Calculated properties

Crystal; Space group; Functional; Remark; Result
TbWFe11; Imm2; r²SCAN; 4f moments left out; total magnetic moment 25.95 μB/formula unit
Ir12 Mg2 Si7; P6̄; r²SCAN; -; net moment per formula unit 0.00 μB
ZnSnBiAs; R3m; r2SCAN+rVV10; -; total spin moment per formula unit 0.00 μB
N2 Na2 Ti1; I4̄2d; HSEsol; -; magnetic moment 0.00 μB per formula unit
H2 O6 Os1 Rb3; P2₁/m; r²SCAN; -; total spin moment per formula unit 1.00 μB
ThCuAsO; P4/nmm; r²SCAN; -; net magnetic moment 0.00 μB/formula unit
Mn6 Zn7; R3̄m; r²SCAN; "not the ground state; doubtful: two programs disagree under PBEsol"; magnetic moment per formula unit 23.09 μB
N3 Sc3 Zr1; I4̄3m; r²SCAN; -; total magnetic moment 0.00 μB/formula unit